{"formula": "C17H22O5S", "sg": "P1", "xc": "r2SCAN+rVV10", "volume of the conventional unit cell (45 atoms) [Å³]": 391.5}
{"formula": "BeAg2Br4", "sg": "I-42m", "xc": "GFN1-xTB (tight binding)", "volume of the conventional unit cell (14 atoms) [Å³]": 434.9, "volume per atom [Å³]": 31.07}
{"formula": "Sn3Si", "sg": "Imm2", "xc": "DFT (LDA)", "volume of the conventional unit cell [Å³]": 483.5, "number of atoms in the cell": 16}
{"formula": "Ba2SbN3", "sg": "Cmc21", "xc": "DFT (r2SCAN)", "volume of the conventional unit cell (24 atoms) [Å³]": 447.6}
{"formula": "FeCl2 (iron dichloride)", "sg": "R-3m", "xc": "rev-vdW-DF2", "volume of the conventional unit cell (hexagonal axes, Z = 3) [Å³]": 183.8}
{"formula": "BaPtGe", "sg": "I41md", "xc": "DFT (PBE)", "volume of the conventional unit cell (Z = 4) [Å³]": 317.8}
{"formula": "SrYPt2Ga2", "sg": "P-3m1", "xc": "DFT (r2SCAN)", "volume of the conventional unit cell [Å³]": 132.1, "number of formula units Z": 1}
{"formula": "W2CuPd3", "sg": "Pmm2", "xc": "DFT (r2SCAN)", "volume of the conventional unit cell [Å³]": 86.53, "number of formula units Z": 1}
{"formula": "FeCo2Al3", "sg": "P4/mmm", "xc": "DFT (r2SCAN)", "volume of the conventional unit cell (Z = 1) [Å³]": 70.56}
{"formula": "HfZn3", "sg": "Pm-3m", "xc": "DFT (r2SCAN)", "volume of the conventional unit cell [Å³]": 63.93, "number of atoms in the cell": 4}
{"formula": "CaCu3Ge4O12", "sg": "Im-3", "xc": "r2SCAN+U+rVV10", "volume of the conventional unit cell (Z = 2) [Å³]": 373.6, "volume per atom [Å³]": 9.340}
{"formula": "SrCuOSe", "sg": "Cmcm", "xc": "MACE-MPA-0 (machine-learned potential)", "volume of the conventional unit cell [Å³]": 329.8, "number of formula units Z": 4}
{"formula": "TiW2C2", "sg": "Immm", "xc": "DFT (PBEsol)", "volume of the conventional unit cell [Å³]": 115.4, "number of atoms in the cell": 10}
{"formula": "SnGeO4", "sg": "I41md", "xc": "PBE+D3(BJ)", "volume of the conventional unit cell (24 atoms) [Å³]": 268.3, "volume per atom [Å³]": 11.18}
{"formula": "Zn3BN3", "sg": "P4/mmm", "xc": "DFT (PBEsol)", "volume of the conventional unit cell (Z = 1) [Å³]": 72.01}
{"formula": "CuAuV2O6", "sg": "R3", "xc": "OFR2", "remark": "doubtful: it relaxed to a cell whose proportions differ from the given one's by over 8%", "volume of the conventional unit cell (hexagonal axes, 30 atoms) [Å³]": 325.8}